r²SCAN + spin-orbit coupling predicts that ZnPt$_6$Rh (P4/mmm, No. 123) has a theoretical maximum energy product of 11 kJ/m³ and a spin part of the magnetisation of 0.24 T. DFT-r2SCAN gives Ta2Nb3Mo3 (Immm) an incompressibility of 214 GPa. DFT-HSE06 gives CsCuGeSe3 (P2221) a formation energy per atom of -0.61 eV per atom. PET-OMat-S (machine-learned potential) gives Al$_{10}$RhCuNi$_8$ (I4/mmm, No. 139) (+3% biaxial strain in the (001) plane) an elastic strain energy of 9.727 meV/atom and a direction-averaged in-plane stress σ$_{ip}$ (positive for tension) of 4.283 GPa. RPA@PBEsol predicts that VCrC (P3m1) (remark: doubtful: it includes the strain energy of another functional's geometry) has a formation energy per atom of -0.32 eV per atom. PET-OMat-S (machine-learned potential) gives Sc$_2$GaBP$_4$ (Pm, No. 6) a formation energy per atom of -0.55 eV per atom. DFT-r2SCAN predicts that Sn$_2$MgSr$_2$ (C2/m, No. 12) has an incompressibility of 37 GPa. DFT-r2SCAN predicts that erbium stannate pyrochlore (at 300 K) has a 50% thermal conductivity accumulation frequency at 100 nm grain size of 67 cm-1 and a 90% thermal conductivity accumulation frequency at 100 nm grain size of 309 cm-1. r²SCAN+D3(BJ) predicts that a 2D sheet of PtHf$_3$S$_4$Te$_4$ (P2/m, No. 10) (2 layers) has a cleavage energy E$_{cl}$ of 0.31 J m⁻². r²SCAN+rVV10 gives TaAgBr$_6$ (C2/m, No. 12) an energy above the convex hull of 45 meV/atom, a crystal binding energy relative to isolated atoms of 3.40 eV per atom, a crystal density of 5.41 g/cm^3 and a formation energy E$_f$ calculated with spin–orbit coupling (SOC) of -0.848 eV per atom. DD-RSH-CAM predicts that Y on Al's site in α-Al2O3 (R-3c) has an E$_{ZPL}$ (electron capture, initial charge +1) of 8.26 eV, a d$_{FC}$ (electron capture, initial charge state +1) of 1.97 eV, a mean phonon energy E$_{ph}$ for capture of an electron by the +1 charge state of 75 meV, a lower-bound Huang-Rhys factor for capture of an electron by the defect with charge +1 of 26.1, a classical barrier for nonradiative electron capture in the +1 charge state of 5.03 eV and a PL band maximum ħω_max for radiative capture of a CBM electron in charge state +1 of 6.29 eV. r²SCAN + spin-orbit coupling predicts that hole transport in In$_2$CaF$_8$ (C2/m, No. 12) (remark: The holes are so heavy that they may hop rather than move in bands, which the calculation assumes) has a S (900 K, doping 1e+18 cm⁻³) of 919 μV/K, a S (900 K, doping 1e+19 cm⁻³) of 721 μV/K, a S (900 K, doping 1e+20 cm⁻³) of 522 μV/K and a S (900 K, doping 1e+21 cm⁻³) of 324 μV/K. r²SCAN+rVV10 predicts that a-Ta$_{0.66}$Bi$_{0.14}$La$_{0.12}$Zr$_{0.08}$O$_x$ (remark: a learned potential made the glass) has an ε$_∞$ of 4.44 and a static permittivity ε$_s$ of 23.5. DFT-r2SCAN predicts that Hf4MnPd (P4/mmm) has a magnetization of 0.37 T and a spin polarisation P(E$_F$) of -17 %. DFT-r2SCAN gives Zn3Al7 (C2/m) a width of the hyperbolic frequency range of 0.00 eV and an avg. Im ε$_{inter}$ for λ from 800 to 2500 nm of 31. PET-MAD-S 1.6 (machine-learned potential) gives Ag$_3$Mg$_5$ (Cmmm, No. 65) a V/N of 18.9 Å3/atom. In the lab, K2Mn(SO4)2(H2O)2 (phase not stated) shows a formation enthalpy of -743.7 kcal/mol (298 K). DFT (LDA) predicts that K$_2$Mn(SO$_4$)$_2$·2H$_2$O (P$\bar{1}$, No. 2) has a formation energy per atom of -1.74 eV per atom. DFT-r2SCAN gives Sn$_2$Ge$_3$S$_2$Te$_3$ (Cm, No. 8) an effective mass of electrons of 0.20 m0. PET-OMat-S (machine-learned potential) gives AlVTi$_5$C$_3$ (R3m, No. 160) (+0.5% uniaxial strain along [0001]) a V/N of 13.1 Å3/atom. r²SCAN+U gives MnCu$_2$O$_4$ (Fddd, No. 70) a site-projected magnetic moment of Cu of 0.35 μB, a site-projected magnetic moment of Mn of 3.41 μB and a site-projected magnetic moment of O of 0.05 μB. r²SCAN+rVV10 gives C$_{17}$H$_{13}$BrN$_4$O$_2$S (P$\bar{1}$, No. 2) a n(N 2p) per atom summed over filled states of 3.6, a barycentre of the filled part of the N 2p band referenced to the valence band edge E$_v$ of -5.12 eV, a n(S 3p) per atom summed over filled states of 3.8, a barycentre of the filled part of the S 3p band referenced to the valence band edge E$_v$ of -3.84 eV, a n(Br 4p) per atom summed over filled states of 5.0 and a barycentre of the filled part of the Br 4p band referenced to the valence band edge E$_v$ of -2.69 eV. r²SCAN+rVV10 gives mixed-valence perovskite AuCsBr3 (at 300 K) a 50% thermal conductivity accumulation frequency at 100 nm grain size of 27 cm-1 and a 90% thermal conductivity accumulation frequency at 100 nm grain size of 148 cm-1. DFT-PBEsol predicts that SnCaBaO$_4$ (Cmcm, No. 63) (on the lattice of BaSrSnO4) has a lowest optical-branch frequency at the BZ center (negative for an imaginary mode) of -162.4 cm-1. Experiment gives unstrained BaF2 (fluorite, Fm-3m) a smallest direct gap of 11.0 eV (single crystal, Γ15-Γ1 interband transition, above exciton peak, reflection spectra). DFT-HSE06 gives cubic barium fluoride (Fm$\bar{3}$m, No. 225) (-0.8% biaxial strain in the (110) plane) a calculated minimum direct band gap of 8.918 eV.